Simulation summary

compound & symmetry & theory & remark & net magnetic moment μ [μ_B/atom] \\
\hline
CrRh5Ir2 & #139 & DFT-r2SCAN & - & 0.20 \\
TiRu4Ga5 & #129 & DFT-r2SCAN & - & 0.00 \\
T2-MgAl2C2 & - & DFT-HSE06 & - & 0.00 \\
CaCo5Zn7 & #44 & DFT-r2SCAN & - & 0.54 \\
FeAsO4 & #82 & r2SCAN+U & - & 0.00 \\
CsSn3BiSb2 & #62 & DFT-HSE06 & - & 0.00 \\
TaAu & #123 & DFT-r2SCAN & - & 0.00 \\
Ti2Si5C5Sn2 & R3m & DFT-PBEsol & - & 0.03 \\
Sc2GeSe4 & #166 & r2SCAN+D4 & - & 0.00 \\
SrCaMnTiO6 & Pma2 & r2SCAN+U & - & 0.00 \\
Li3RhO4 & #139 & AM05 & - & 0.24 \\
AgCuAl2S4 & #121 & DFT-HSE06 & - & 0.00 \\
RuSbS & #14 & r2SCAN+rVV10 & - & 0.00 \\
CeIn3S6 & #11 & DFT-r2SCAN & - & 0.10 \\
Cu3FeCr8Se16 & #115 & DFT-r2SCAN & - & 0.63 \\
GaSe & #58 & r2SCANh & - & 0.00 \\
Cr3AlC2 MAX phase & - & DFT-PBEsol & - & 0.20 \\
Mg30SnVO32 & P4/mmm & r2SCAN+U & - & 0.05 \\
Bi4Ti3O12 & #220 & r2SCAN+U & - & 0.00 \\
Ni6Co3Cu2Al & Immm & DFT-PBEsol & - & 0.59 \\
Ba2SrNbO6 & #14 & DFT-r2SCAN & - & 0.10 \\
NdPdGa3 & #119 & DFT-r2SCAN & 4f moments left out & 0.00 \\
Y2BiNiO6 & #14 & r2SCAN+U+rVV10 & - & 0.00 \\
zinc-blende CdS & - & HSE06+D3 & - & 0.00 \\